Calculated properties

SnPt$_{2}$Gd (P6$_{3}$/mmc) by r2SCAN -> plasma frequency 4.87 eV, rms Fermi velocity 6.36 ×10⁵ m/s, resistivity times mean free path 14.4 ×10⁻¹⁶ Ω m², lowest plasma frequency 3.44 eV, highest plasma frequency 5.44 eV, resistivity times mean free path along best axis 11.9 ×10⁻¹⁶ Ω m²